First-principles data

Crystal	Symmetry	Case	Functional	Remark	Result
Ga3Al3P4As2	P3m1	-	r2SCAN	-	K0 84 GPa
(Cl2)(AsF6)	C2/m	-	r2SCAN+rVV10	-	density of states effective mass for electrons 15 m0; effective density of states at the conduction band edge at room temperature 1.4e+21 cm⁻³; energy separation to the next conduction band 2.92 eV; hole effective mass mp* 11 m0; hole DOS mass mdh 7.5 m0; effective valence band density of states (300 K) 5.1e+20 cm⁻³
Sr2CuRuO6	C2/m	-	r2SCAN	-	E_hull 31 meV per atom; crystal binding energy relative to isolated atoms 4.98 eV/atom; density 6.08 g/cm3
TiMn₅Al₄	P4/mmm	-	r2SCAN	-	imaginary part of the interband dielectric function at 0.5 eV 53; imaginary part of the interband dielectric function at 0.75 eV 27; imaginary part of the interband dielectric function at 1 eV 19; imaginary part of the interband dielectric function at 1.25 eV 20; imaginary part of the interband dielectric function at 1.5 eV 18; imaginary part of the interband dielectric function at 2 eV 19
Cd₀.₈₈₆Zn₀.₁₁₄Te	F4̄3m	random solid solution	HSE06	-	calculated band gap in the presence of spin-orbit coupling 1.37 eV; calculated band gap bowing parameter 0.24 eV
YHf₂Sn	Cmcm	-	r2SCAN	-	K0 85 GPa
LaMg3Al2	Immm	-	r2SCAN	-	average Bader volume of La 26.2 Å3; average Bader volume of Mg 9.8 Å3
Hf₂CP	P6₃/mmc	-	r2SCAN	-	intraband plasma frequency 4.57 eV; Fermi-surface rms average of vF 5.70 ×10⁵ m/s; product of resistivity and mean free path 13.8 ×10⁻¹⁶ Ω m²; minimum plasma frequency 2.22 eV; plasma frequency along the direction where it is highest 5.37 eV; ρ0λ along the best axis 9.96 ×10⁻¹⁶ Ω m²
La₄NiSn₃	Pmm2	-	r2SCAN	-	dNN(Ni–Sn) 2.72 Å; Sn–Sn nearest-neighbor distance 3.03 Å; dNN(La–Ni) 3.15 Å; dNN(La–Sn) 3.23 Å
Hf₂AgZn₂	P4/mbm	neutral interstitial N atom, 30-atom cell	HSE06	-	N(E) within ~0.4 eV of EF 0.403 states/eV per atom
Cs₂RuClBr₅	I4mm	-	PBEsol	without LO-TO splitting	maximum zone-center phonon frequency (no LO-TO splitting) 300 cm^-1
AgBi₅S₈	C2/m	temperature: 300	Boltzmann equation in r2SCAN	-	r2SCAN BTE mode-averaged phonon linewidth normalized by frequency at room temperature 10.47 %
Zr₂Co₂Sn	Cmmm	(100) surface, 3.9 Å film	LDA	-	work function 3.58 eV
Tl₂Fe₃S₄	Ibam	(123) surface, top layer 2 Fe, then Fe	r2SCAN	-	offset of the empty surface band minimum below the bulk CBM 0.20 eV; mean of the two principal surface stresses (tension positive) 0.1 N/m
Ag₆Si₂O₇	C2/m	-	r2SCAN	-	enthalpy of formation -1.28 eV/atom
Mg2SeS	R-3m	F on S's site, in the growth that favours it most	r2SCAN with HSE06 band edges	-	formation energy at the VBM for charge state +1 -0.97 eV; formation energy at the VBM for charge state 0 1.87 eV; formation energy at the VBM for charge state -1 4.83 eV